{"compound": "Y₂Os₃Cu", "space_group": "R3̄m", "method": "r2SCAN meta-GGA", "ΔH_f [eV atom⁻¹]": -0.29}
{"compound": "Cu₂Au₂SnPbO₄", "space_group": "C2", "method": "SevenNet-l3i5 (machine-learned potential)", "ΔH_f [eV atom⁻¹]": -0.60}
{"compound": "RuFeIr₄", "space_group": "Pmmm", "method": "DFT (PBEsol)", "remark": "doubtful", "MAE (positive for easy axis) [meV atom⁻¹]": -0.271, "K_MCA (> 0 for an easy axis) [MJ/m³]": -3.221}
{"compound": "La₂NiGaO₆", "space_group": "C2/m", "system": "magnetic moments reversed on every other (001) plane", "method": "HSE06 hybrid DFT", "largest single-site spin moment (m_max) [μB]": 0.927}